First-principles data

When trigonal Cr2PdBaO8 (space group P-3) is calculated with HSE06, the calculated least direct gap is 2.77 eV.
When C12H22N2O3S (space group Pc) is calculated with r²SCAN+rVV10 shifted to the HSE06 gap, the onset of direct absorption at 1 per μm is 4.64 eV, the calculated onset above band gap is 0.02 eV, the onset of direct absorption at 10 per μm is 4.64 eV, the direct absorption at 589 nm is 0.00 per μm and the efficiency of an ideal solar cell 0.5 μm thick by direct absorption is 0.0 %.
When cubic Ni4CoTa (space group F-43m) is calculated with r2SCAN, the field gradient Vzz (Ta) is 0.00 ×10²¹ V/m², the field gradient Vzz (Co) is 0.00 ×10²¹ V/m², the field gradient Vzz (Ni) is -1.73 ×10²¹ V/m², the field gradient's asymmetry (Ni) is 0.00, the quadrupole coupling size (Ni) is 6.77 MHz and the highest NQR line (Ni) is 3.39 MHz.
When monoclinic Zn4Cu3Pd2 (space group C2/m) is calculated with r2SCAN, the permittivity at 633 nm (ε1) is -15 and the permittivity at 633 nm (ε2) is 6.2.
When triclinic C7H14ClN10O6Sm (space group P-1) is calculated with r²SCAN+rVV10, the shear modulus is 11.9 GPa, the Young's modulus is 31.0 GPa, the Poisson ratio is 0.31, the density is 2.34 g/cm³, the hydrostatic bulk modulus is 24.2 GPa and the universal anisotropy index is 3.9.
When monoclinic Ga3Mn2Ti4C3 (space group C2/c) is calculated with r2SCAN, the formation energy is -0.6 eV per atom.
We ran HSE06 on trigonal YGeTaO6 (space group P312) ((0001) biaxial strain, ε = -1%) (remark: doubtful) and found that its hole mass (harmonic mean over directions) is 2.076 m_e.
We ran r2SCAN on monoclinic SnCoSc4 (space group C2/c) and found that its electrons per atom (filled shells, Sn 5p) is 3.5 and its band centre from the Fermi level (filled shells, Sn 5p) is -2.39 eV.